r2SCAN+rVV10 gives amorphous As40Ge25Se35 (remark: a learned potential made the glass) a vibrational entropy at 300 K of 4.63 k_B per atom and an E_ZPE of 28.4 meV/atom.
r2SCAN meta-GGA gives Co–Fe–B amorphous alloy (65 at.% Co, 25 at.% Fe and 10 at.% B) (remark: a learned potential made the glass; some cells are partly ordered) a vibrational entropy at 300 K of 3.30 k_B per atom and an E_ZPE of 42.9 meV/atom.
r2SCAN+rVV10 gives a-AlTiOx (Al:Ti = 76:24) (remark: a learned potential made the glass) a vibrational entropy at 300 K of 1.67 k_B per atom and an E_ZPE of 87.0 meV/atom.
r2SCAN+rVV10 predicts that amorphous Hf55Ta45 oxide (remark: a learned potential made the glass) has a vibrational entropy at 300 K of 2.44 k_B per atom and an E_ZPE of 69.9 meV/atom.
r2SCAN+rVV10 gives amorphous Si80B20 oxide (remark: a learned potential made the glass; the cells have voids) a vibrational entropy at 300 K of 1.67 k_B per atom and an E_ZPE of 110 meV/atom.
r2SCAN+rVV10 predicts that a-In–Se (13 at.% In and 87 at.% Se) (remark: a learned potential made the glass) has a vibrational entropy at 300 K of 5.34 k_B per atom and an E_ZPE of 23.6 meV/atom.
r2SCAN+rVV10 gives amorphous B64Si19Al17 oxynitride with 5% N (remark: a learned potential made the glass) a vibrational entropy at 300 K of 1.61 k_B per atom and an E_ZPE of 119 meV/atom.
r2SCAN meta-GGA predicts that amorphous tungsten-boron-nitrogen (60 at.% W, 20 at.% B and 20 at.% N) (remark: a learned potential made the glass) has a vibrational entropy at 300 K of 3.05 k_B per atom and an E_ZPE of 57.4 meV/atom.
r2SCAN+rVV10 gives amorphous Si93N7 at 2.479 g/cm³ (remark: a learned potential made the glass) a vibrational entropy at 300 K of 2.35 k_B per atom and an E_ZPE of 64.2 meV/atom.
r2SCAN+rVV10 gives a-Pb₀.₄₈Te₀.₅₂Ox (remark: a learned potential made the glass) a vibrational entropy at 300 K of 3.64 k_B per atom and an E_ZPE of 51.9 meV/atom.
r2SCAN+rVV10 predicts that a-Al-Si-O-N (cation ratio Al:Si = 50:50, N/(N+O) = 0.35) (remark: a learned potential made the glass) has a vibrational entropy at 300 K of 1.48 k_B per atom and an E_ZPE of 100 meV/atom.
r2SCAN+rVV10 gives a-Ge–Te–S (38 at.% Ge, 24 at.% Te and 38 at.% S) (remark: a learned potential made the glass) a vibrational entropy at 300 K of 4.43 k_B per atom and an E_ZPE of 32.9 meV/atom.
r2SCAN meta-GGA predicts that Fe–W–B amorphous alloy (73 at.% Fe, 5 at.% W and 22 at.% B) (remark: a learned potential made the glass) has a vibrational entropy at 300 K of 2.97 k_B per atom and an E_ZPE of 50.4 meV/atom.
r2SCAN+rVV10 predicts that a-Si-Y-Al-O-N (cation ratio Si:Y:Al = 49:30:21, N/(N+O) = 0.32) (remark: a learned potential made the glass) has a vibrational entropy at 300 K of 1.79 k_B per atom and an E_ZPE of 90.9 meV/atom.
r2SCAN+rVV10 predicts that amorphous In59Ga30Ge11 oxide (remark: a learned potential made the glass) has a vibrational entropy at 300 K of 2.53 k_B per atom and an E_ZPE of 65.7 meV/atom.
r2SCAN+rVV10 gives a-Si:H (43 at.% H, mass density 1.873 g cm⁻³) (remark: a learned potential made the glass) a vibrational entropy at 300 K of 1.78 k_B per atom and an E_ZPE of 124 meV/atom.